We ran r2SCAN meta-GGA on Pb-site vanadium (site 1 of 2) in O$_{4}$Pb$_{3}$ (Pbam) (1 in 12) (remark: doubtful) and found that its total magnetic moment per cell is 0.500 μB and its highest spin moment of any atom is 0.268 μB.

When Ti4FeN2 (Cmcm) is calculated with r2SCAN meta-GGA, the nearest-neighbour Ti–N distance is 2.07 angstrom and the nearest-neighbour Ti–Fe distance is 2.37 angstrom.

When the Magnéli phase O$_{7}$V$_{4}$ (001) surface (O termination above V) is calculated with r2SCAN meta-GGA, the μ$_{loc}$ (topmost V atoms) is 0.78 μB.

When Ba$_{2}$N$_{3}$Ta (Cmce) is calculated with r2SCAN meta-GGA (remark: has imaginary modes; without LO-TO splitting), the highest-frequency Γ mode without LO–TO splitting is 975 cm-1.

We ran r2SCAN meta-GGA on CsLi3Ta4O12 (Im-3) and found that its hole eff. mass (directional harmonic avg.) is 0.942 m₀.

When InPt$_{9}$Zr$_{2}$ (P4/mmm) is calculated with r2SCAN meta-GGA, the n(Zr 4d) per atom summed over filled states is 2.9, the occupied Zr 4d band centre relative to E$_{F}$ is -3.77 eV, the n(Pt 5d) per atom summed over filled states is 9.0, the occupied Pt 5d band centre relative to E$_{F}$ is -3.47 eV, the n(In 5s) per atom summed over filled states is 1.2 and the occupied In 5s band centre relative to E$_{F}$ is -6.33 eV.

When Hf3ZrRh2 (P4/mmm) is calculated with HSE06 hybrid DFT, the average DOS within approximately ±0.2 eV of the Fermi level is 0.605 states/eV per atom.

We ran r2SCAN with HSE06 band edges on Sr-site La in BaMgO$_{8}$Si$_{2}$Sr$_{2}$ (P$\bar{3}$m1) (in the growth that favours it most) (remark: further charges may be stable) and found that its defect formation energy at mid-gap is -0.60 eV.

When gamma-LiFeO2 (I41/amd) is calculated with r2SCAN+U, the elastic shear modulus is 90 GPa and the Young's modulus (Y) is 223 GPa.

When ZrTaFeAl3 (R3m) is calculated with PBEsol+SOC, the theoretical bandgap is 0.00 eV.

When CrPSSe$_{3}$ (C2/m) is calculated with r2SCAN+rVV10, the energy above hull (E$_{hull}$) is 12 meV/atom, the atomisation energy per atom is 3.54 eV per atom and the density is 4.24 g/cm³.

When Cl$_{2}$Cs$_{2}$I$_{4}$Mo (P$\bar{1}$) is calculated with HSE06 hybrid DFT, the theoretical minimum direct band gap is 0.42 eV.